Computed values

formula; symmetry; measured; functional; result
hexagonal Na₃P; P6₃/mmc; formation enthalpy = -32 kcal/mol (Na3As type); r²SCAN; enthalpy of formation -0.47 eV atom⁻¹
Sc₂Cu₄Zn₅; Fmmm; -; r²SCAN; "Vzz at the Sc nucleus 4.23 ×10²¹ V/m²; asymmetry parameter of the electric field gradient at Sc 0.02; unsigned quadrupole coupling constant (QCC) of Sc 22.5 MHz; highest ν_NQR(Sc) 4.82 MHz; Vzz at the Cu nucleus -1.67 ×10²¹ V/m²; asymmetry parameter of the electric field gradient at Cu 0.02"